Calculations on Ba6Co5O15 (P1) with r2SCAN+U yield a MFA critical temperature T_c of 88 K and a Curie–Weiss temperature of -53 K.
With r²SCAN, we obtain for CaCu3Rh4O12 (Im-3) a MFA critical temperature T_c of 63 K, a Curie–Weiss temperature of 63 K and an energy span of the magnon dispersion of 215 meV.
With r²SCAN, we obtain for V2MoPd (P4/mmm) a MFA critical temperature T_c of 316 K, a Curie–Weiss temperature of 158 K and an energy span of the magnon dispersion of 269 meV.
Calculations on Hf2CoGa (P2_1/m) with r²SCAN (remark: The state that began with all its spins parallel has lost its moments, and lies 20 meV per spin above this order in r2SCAN, which is far less than parallel spins do in the model. So its spins don't follow the model, and none of these values can be relied on) yield a MFA critical temperature T_c of 162 K, an energy span of the magnon dispersion of 120 meV and a maximum magnon velocity of 56 km/s.